YNb2Si2C [P4/mmm] by r2SCAN+rVV10 → net magnetic moment 0.00 μB per formula unit
Rb2C2O4 [Cmmm] by r²SCAN → net magnetic moment 0.00 μB per formula unit
VPtTe4 [P2/m] by LDA (remark: other calculations of this phase find no net moment) → net magnetic moment 1.49 μB per formula unit
LuScTiCo3 intermetallic [#12] by PBEsol (remark: another spin order may be lower) → net magnetic moment 0.99 μB per formula unit
LiCo2F6 (lithium cobalt fluoride) [#102] by r2SCAN+U → net magnetic moment 0.00 μB per formula unit
MnN (manganese nitride) [#5] by r²SCAN → net magnetic moment 0.2 μB per formula unit
Be2GeO7V2 [#113] by PBE+U → net magnetic moment 0.00 μB per formula unit
NaLiHgO2 [Cccm] by r²SCAN → net magnetic moment 0.00 μB per formula unit
MgPd2Pt5 [I4/mmm] by r2SCAN+rVV10 → net magnetic moment 0.00 μB per formula unit
MgIr2Si2 (magnesium iridium silicide) [#139] by r²SCAN → net magnetic moment 0.00 μB per formula unit
Pr2Co2Al intermetallic [#15] by r²SCAN (remark: 4f moments left out) → net magnetic moment 0.00 μB per formula unit
GdCoPbSi2 [Ama2] by PBEsol (remark: another spin order may be lower) → net magnetic moment 6.92 μB per formula unit